Computed values

Crystal	Space group	Case	Theory	Remark	Result
Si2BAs	I-42d	-	r²SCAN with spin–orbit coupling	The undoped crystal's own electrons and holes change the coefficient by 10 μV/K or more up to 10¹⁸ per cm³ at 300 K, up to 10¹⁹ at 600 K and up to 10²⁰ at 900 K, and the second set's often at heavier doping and lower temperature too. Those values hang on the gap, and on giving electrons and holes the same relaxation time. r2SCAN usually makes a gap too narrow. HSE06 gives these bands a gap of 0.58 eV	intrinsic conductivity normalised by the relaxation time τ at 300 K 0.023 ×10¹⁸ per Ω m s; intrinsic conductivity normalised by the relaxation time τ at 600 K 0.71 ×10¹⁸ per Ω m s; intrinsic conductivity normalised by the relaxation time τ at 900 K 2.9 ×10¹⁸ per Ω m s
Zr5Nb2 intermetallic	I4/mmm	-	r²SCAN	-	Im ε_inter at ħω = 3 eV 16; Im ε_inter at ħω = 5 eV 10
Co15GaB16 (cobalt gallium boride)	Cm	dilute Ga dopant	r²SCAN	-	dopant solution energy 2.01 eV; dissolution energy per dopant atom at saturation 2.07 eV; dopant relaxation volume 4.8 Å³
CaNbSbO6	P-31c	calculated at 300 K	r²SCAN	-	median speed of heat-carrying phonons along the lowest-κ direction 1.9 km s⁻¹; median heat-carrier lifetime in the least thermally conductive direction 14 ps
Zn3WN4	I-42m	-	r²SCAN	-	rigidity modulus 68.1 GPa; Young's modulus E 179 GPa; negative ratio of transverse to axial strain 0.32; crystal density 7.46 g/cm^3; bulk modulus B 163 GPa; universal anisotropy index (5G_V/GR + KV/KR − 6) 0.55
BaVAs2O8	C2/m	under biaxial strain of +1% in the (001) plane, other dimensions fixed	r²SCAN	-	total magnetic moment per atom 0.08 μB per atom
Ti3Au2 intermetallic	I4/mmm	-	PBEsol	-	formation energy -0.34 eV atom⁻¹
Bi14WO24 (bismuth tungsten oxide)	I4/m	-	r²SCAN	-	P(EF) 82 %
film of Ag(001) on WO2(111) (tugarinovite structure)	-	-	r²SCAN+rVV10	-	interface separation energy 1.18 J/m^2; min(W_sep, 2γ_metal) 1.18 J/m^2; wetting angle θ 95 deg; interface spacing 2.03 Å
YIn3AlN5 (yttrium indium aluminum nitride)	R3m	-	HSE06	-	calculated band gap Eg 1.32 eV
CaAl2GeO6	R-3	-	r²SCAN	-	hull distance 75 meV/atom; atomisation energy per atom 5.90 eV atom⁻¹; crystal density 3.82 g/cm^3
SrLaCuSeS2	Cmcm	-	r²SCAN+rVV10	elastically unstable	crystal density 4.84 g/cm^3